Simulation summary

DFT (r2SCAN) gives SiGe (space group P3m1) a cell volume V of 170.7 Å³ and a number of formula units Z of 4.

r2SCANh gives Be15CdS8Se8 (space group Fmm2, orthorhombic) a cell volume V (Z = 4) of 2086 Å³.

DFT (r2SCAN) predicts that O6RuSr4 (space group R-3c, rhombohedral) has a cell volume V (hexagonal axes, 66 atoms) of 976.1 Å³ and a volume per atom of 14.79 Å³.

DFT (r2SCAN) predicts that CdHgTe3Zn (space group Pmm2, orthorhombic) has a cell volume V (Z = 2) of 395.2 Å³.

DFT (PBE) predicts that K2MgBeF6 (space group Fm-3m) has a cell volume V (40 atoms) of 469.2 Å³.

HSE06+D3 gives CaP2Zn2 (space group P-3m1, trigonal) a cell volume V (Z = 1) of 91.40 Å³ and a volume per atom of 18.28 Å³.

DFT (PBE) predicts that B5O10V2 (space group P321, trigonal) has a cell volume V (17 atoms) of 159.6 Å³ and a volume per atom of 9.390 Å³.

PET-OMAD-S (machine-learned potential) predicts that Cu3GaIn2O6 (space group C2/m, monoclinic) has a cell volume V of 304.3 Å³, a number of atoms in the cell of 24 and a volume per atom of 12.68 Å³.

hybrid DFT (HSE06) predicts that defect stannite zinc gallium selenide has a cell volume V (Z = 2) of 340.5 Å³ and a volume per atom of 24.32 Å³.

DFT (PBEsol) predicts that BiLa2Sb (space group P4/mmm, tetragonal) has a cell volume V (4 atoms) of 137.6 Å³.

PBE+D3(BJ) predicts that Bi4S3Se2Te (space group Cm, monoclinic) has a cell volume V of 552.6 Å³ and a number of atoms in the cell of 20.

DFT (r2SCAN) gives CaCu2Zn3O6 (space group P31m) a cell volume V of 149.1 Å³, a number of atoms in the cell of 12 and a volume per atom of 12.42 Å³.

hybrid DFT (HSE06) predicts that Y2RuTe (space group R-3m) has a cell volume V (hexagonal axes) of 310.6 Å³ and a number of atoms in the cell of 12.

hybrid DFT (HSE06) predicts that orthorhombic NdO3V has a cell volume V (Z = 4) of 236.2 Å³.

r2SCAN+U gives vanadium dichloride (VCl2) (space group Fd-3m, cubic) a cell volume V (Z = 16) of 1079 Å³.

PBE+D3(BJ) predicts that MoReS2Se2 (space group P-6m2, hexagonal) has a cell volume V of 108.0 Å³ and a number of atoms in the cell of 6.

SCAN predicts that Cu2MgPt (space group P4/mmm, tetragonal) has a cell volume V (4 atoms) of 52.69 Å³.

DFT (PBEsol) gives O6TeW (space group P4mm, tetragonal) a cell volume V (Z = 1) of 109.0 Å³ and a volume per atom of 13.63 Å³.

DFT (PBEsol) gives AlCuIr (space group Imma, orthorhombic) a cell volume V (Z = 4) of 167.4 Å³.

hybrid DFT (HSE06) gives N6Sr (space group Fddd, orthorhombic) a cell volume V of 852.8 Å³ and a number of formula units Z of 8.

DFT (r2SCAN) predicts that AlGaPSb (space group P-4m2, tetragonal) has a cell volume V (8 atoms) of 195.9 Å³ and a volume per atom of 24.49 Å³.

DFT (r2SCAN) gives CsN6Rb (space group P4/mbm, tetragonal) a cell volume V of 323.5 Å³, a number of formula units Z of 2 and a volume per atom of 20.22 Å³.

SCAN predicts that In2Sn (space group Fm-3m) has a cell volume V (12 atoms) of 363.9 Å³.

DFT (PBE) gives BrEu2O2 (space group I4/mmm, tetragonal) a cell volume V (10 atoms) of 218.1 Å³.